[DD-RSH-CAM] Cd2AsCl2 (space group P21/c), Cl vacancy, site 4e at 0.42 0.2 0.92: transition level ε(−/+) measured from the VBM = 1.49 eV, transition level ε(−/+) measured down from the CBM = 0.94 eV
[r²SCAN+rVV10] C11H16O8 (space group P2_1, No. 4): E_hull = 243 meV per atom, cohesive energy = 4.63 eV atom⁻¹, density = 1.61 g/cm^3
[HSE06] Ca4Mn3SbO12 (space group P-1, No. 2): size of the largest magnetic moment inside any manganese atomic sphere = 3.10 Bohr magnetons
[HSE06] La5Ag4Sn (space group P4/mmm), (101) surface, 14.6 Å film: computed VBM–CBM gap = 0.00 eV